Q: What does r²SCAN with HSE06's shift give for amorphous As41Ge20Te39 (remark: a learned potential made the glass)?
A: The refractive index at a wavelength of 1550 nm is 4.175.

Q: What does r²SCAN with HSE06's shift give for amorphous Ge18Te58Se24 (remark: a learned potential made the glass)?
A: The refractive index at a wavelength of 1550 nm is 3.797.

Q: What does r²SCAN with HSE06's shift give for non-crystalline Se₅₆Sb₂₇Ge₁₇ (remark: a learned potential made the glass)?
A: The refractive index at a wavelength of 1550 nm is 3.366.